Calculations on a magnesium substitutional on lithium in B1 Ge1 Li1 O4 (I-4, No. 82) with r²SCAN with HSE06 band edges yield a transition level (+1/−1) above E_v of 5.29 eV and a transition level (+1/−1) below E_c of 1.50 eV.
Calculations on Mo substituting for Hf in Hf2S (P-3m1) (1 in 18) with DFT-HSE06 yield a substitutional energy of 2.62 eV.
With r²SCAN with HSE06's shift, we obtain for amorphous Ti36Hf32Nb32 oxide (remark: a learned potential made the glass) a computed optical band gap (Tauc) of 4.271 eV and a refractive index at 633 nm of 2.195.
With DFT-r2SCAN, we obtain for Al1 La1 O3 (P21/c, No. 14) an average Bader volume of La of 19.5 Å³, an average Bader volume of Al of 3.6 Å³ and an average Bader volume of O of 17.8 Å³.
With DFT-r2SCAN, we obtain for In1 Si2 Y2 (P4/mbm, No. 127) a zz component of the Y electric-field-gradient tensor in its principal axis system of 5.28 ×10²¹ V/m², a η_Q(Y) of 0.56, a zz component of the In electric-field-gradient tensor in its principal axis system of -7.61 ×10²¹ V/m², a η_Q(In) of 0.00, an unsigned quadrupole coupling constant (QCC) of In of 142 MHz and an In NQR frequency ν_NQR (highest line) of 23.7 MHz.
Calculations on electron transport in B1 CaPo with r²SCAN + spin-orbit coupling (remark: The undoped crystal's own electrons and holes change the coefficient by 10 μV/K or more up to 10¹⁸ per cm³ at 900 K, and the second set's often at heavier doping and lower temperature too. Those values hang on the gap, and on giving electrons and holes the same relaxation time. r2SCAN usually makes a gap too narrow. HSE06 gives these bands a gap of 1.21 eV) yield a Seebeck coefficient S at T = 600 K and doping concentration 1e+18 cm⁻³ of -577 μV K⁻¹, a Seebeck coefficient S at T = 600 K and doping concentration 1e+19 cm⁻³ of -380 μV K⁻¹, a Seebeck coefficient S at T = 600 K and doping concentration 1e+20 cm⁻³ of -192 μV K⁻¹ and a Seebeck coefficient S at T = 600 K and doping concentration 1e+21 cm⁻³ of -59 μV K⁻¹.
Calculations on Nb6Cr5Al (Immm) with DFT-r2SCAN yield an elastic stiffness C11 of 240 GPa, an elastic stiffness C22 of 267 GPa and an elastic stiffness C33 of 241 GPa.
Calculations on Ga1 Ru6 V5 (Cmmm, No. 65) with DFT-r2SCAN yield a T_C of 244 K, a molecular-field ordering temperature of 335 K, a Curie–Weiss θ of 327 K and an energy width of the spin-wave spectrum of 502 meV.
With DFT-r2SCAN, we obtain for ZrAu8 (I4/mmm) an Im ε_inter at ħω = 3 eV of 20 and an Im ε_inter at ħω = 5 eV of 7.3.
With r²SCAN+rVV10, we obtain for PmSI (R-3m) (remark: 4f levels left out) an energy above hull (E_hull) of 0.0 meV atom⁻¹, a density ρ of 5.07 g/cm3 and a heat of formation with spin-orbit effects included of -2.073 eV atom⁻¹.
Calculations on C2 Ga1 Si1 Ta4 (P-6m2, No. 187) with DFT-r2SCAN yield a Ta 5d partial density of states at the Fermi level per eV per Ta atom of 0.48, a Ga 4s partial density of states at the Fermi level per eV per Ga atom of 0.022, a Ga 4p partial density of states at the Fermi level per eV per Ga atom of 0.11, a Si 3p partial density of states at the Fermi level per eV per Si atom of 0.29 and a C 2p partial density of states at the Fermi level per eV per C atom of 0.069.
Calculations on Y3Ag4Sn4 (Immm) with DFT-r2SCAN yield a plasma frequency ω_p of 2.97 eV, a Fermi-surface rms average of v_F of 6.28 ×10⁵ m/s, a resistivity–mean free path product (ρλ) of 37.7 ×10⁻¹⁶ Ω m², a lowest Drude plasma frequency of 2.15 eV, a max. plasma freq. of 3.68 eV and a resistivity × MFP along the best axis of 27.0 ×10⁻¹⁶ Ω m².